Task: estimate the DFT (r2SCAN) result for BaCaMg2Si2 (P-3m1).
Answer: Ca quadrupolar coupling magnitude 0.203 MHz, highest NQR transition frequency for Ca 0.043 MHz, electric field gradient (EFG) Vzz at magnesium nuclei 1.98 ×10²¹ V/m², ηQ(Mg) 0.00, Mg quadrupolar coupling magnitude 9.51 MHz and highest NQR transition frequency for Mg 2.85 MHz